Simulation summary

We ran r²SCAN on HfO4Ti in P2/c (remark: doubtful: the cells may differ in a second way, such as a distortion that only some of them made, so their differences needn't come from the stated change) and found that its cell volume V is 132.7 Å³ and its number of atoms in the cell is 12.
We ran SCAN on RuBi2 in Pnnm and found that its cell volume V is 142.3 Å³, its number of atoms in the cell is 6 and its volume per atom is 23.71 Å³.
When bcc Ta is calculated with GGA-PBEsol, the cell volume V (2 atoms) is 35.29 Å³.
When Bi2Se2Te in Cm is calculated with PET-OMAD-S+D3(BJ) (machine-learned potential), the cell volume V is 281.2 Å³ and the number of atoms in the cell is 10.
We ran r²SCAN on BCo8Ir10Mn2 in P-6m2 and found that its cell volume V (21 atoms) is 273.4 Å³.
When H3PtSc in Cmcm is calculated with r²SCAN, the cell volume V is 180.2 Å³, the number of atoms in the cell is 20 and the volume per atom is 9.010 Å³.
When V2MoI6 in P-31m is calculated with r2SCAN+U+rVV10, the cell volume V (9 atoms) is 293.2 Å³.
We ran r²SCAN on K2Np3O12Zn in C2/m and found that its cell volume V is 630.0 Å³ and its number of formula units Z is 2.
We ran r2SCAN+rVV10 on In3AsSe3 in R3m and found that its cell volume V (hexagonal axes) is 598.5 Å³ and its number of atoms in the cell is 21.
We ran DFT-LDA on Cs2GaH4In in Amm2 and found that its cell volume V is 352.9 Å³ and its number of formula units Z is 2.
When H2Hf2MnV3 in C2/m is calculated with r²SCAN, the cell volume V (16 atoms) is 203.4 Å³.
We ran HISS on C4N2Nb3Ti3 in P4mm and found that its cell volume V (12 atoms) is 123.0 Å³.
When FeNiSi4 in R-3m is calculated with GGA-PBEsol, the cell volume V (hexagonal axes, 18 atoms) is 229.0 Å³.
We ran GGA-PBE on B2Ni2TaW in P21/m and found that its cell volume V is 128.6 Å³ and its number of formula units Z is 2.
When AsIn3PSb in Cm is calculated with r²SCAN, the cell volume V is 355.0 Å³ and the number of formula units Z is 2.
We ran r²SCAN on C2CdO6Zn in P-1 and found that its cell volume V is 311.7 Å³ and its number of atoms in the cell is 30.
We ran CHGNet 0.3.0 (machine-learned potential) on HfZrTi2O8 in C2/m and found that its cell volume V is 283.7 Å³, its number of formula units Z is 2 and its volume per atom is 11.82 Å³.
We ran PBE+D3(BJ) on TiMo3Te8 in Pm and found that its cell volume V (Z = 1) is 289.5 Å³.
We ran rev-vdW-DF2 on CGe3 in P3m1 and found that its cell volume V (8 atoms) is 142.9 Å³.
We ran GGA-PBEsol on face-centered cubic Pt and found that its cell volume V is 60.18 Å³ and its number of atoms in the cell is 4.
We ran DFT-LDA on LuTlSe2 in R-3m and found that its cell volume V (hexagonal axes) is 308.2 Å³ and its number of formula units Z is 3.
We ran GGA-PBE on B3CHoV in Pbam and found that its cell volume V (24 atoms) is 229.7 Å³.
When GeCO4 in P4/nbm is calculated with SevenNet-l3i5 (machine-learned potential), the cell volume V is 100.2 Å³ and the number of atoms in the cell is 12.
We ran PET-OMat-S (machine-learned potential) on Ag4BaSb4Sr3 in C2/m and found that its cell volume V is 719.6 Å³ and its number of formula units Z is 2.
We ran MACE-MPA-0+D3(BJ) (machine-learned potential) on S3Sb2 in P21/m and found that its cell volume V is 243.0 Å³, its number of atoms in the cell is 10 and its volume per atom is 24.30 Å³.
When CaGeI4 in P21/m is calculated with optB88-vdW, the cell volume V (Z = 2) is 459.1 Å³.
When CoH4Sr2 in I4/mmm is calculated with r²SCAN, the cell volume V (Z = 2) is 202.0 Å³ and the volume per atom is 14.43 Å³.
We ran MS1 on Ba4ISbTe2 in I4/mmm and found that its cell volume V (16 atoms) is 724.6 Å³.
We ran r²SCAN on TcRu3 in Pmma and found that its cell volume V is 109.2 Å³, its number of formula units Z is 2 and its volume per atom is 13.65 Å³.
We ran PET-OMAD-S (machine-learned potential) on rock-salt LaP in Fm-3m and found that its cell volume V (Z = 4) is 215.4 Å³ and its volume per atom is 26.93 Å³.
When Sn in P63/mmc is calculated with GFN1-xTB (tight binding), the cell volume V is 275.7 Å³, the number of atoms in the cell is 8 and the volume per atom is 34.46 Å³.
When Si3Sn in Pmma is calculated with rMS-RPBEl, the cell volume V (8 atoms) is 188.6 Å³.